Simulation summary

hexagonal TiB2 by TM => formation energy -1.14 eV per atom [measured: formation enthalpy -304.2 kJ/mol (298 K, nitrogen equilibrium measurements)]
Ga2PtBa (space group R-3m) by PBEsol => formation energy -0.68 eV per atom
Rb3Sb2Br9 (space group P-3m1) by r²SCAN0 => formation energy -1.31 eV per atom
IrCaGe3 (space group I4mm) by PBEsol => formation energy -0.54 eV per atom
In2C3N6 (space group C2/m) by optB88-vdW => formation energy 0.04 eV per atom
TiPb2O5 (space group Ima2) by r2SCAN => formation energy -1.93 eV per atom
InSb2S4Cl (space group C2/m) by r²SCAN, corrected for spin-orbit coupling => formation energy -0.59 eV per atom
monazite-type SrSeO4 by HSEsol => formation energy -1.82 eV per atom [measured: formation enthalpy -1143 kJ/mol (298 K)]